{"formula": "BaLi3", "sg": "Fm-3m", "xc": "r2SCAN", "remark": "doubtful: it includes the strain energy of another functional's geometry", "ΔH_mix from the Im-3m end members Ba and Li [meV/atom]": 102.0}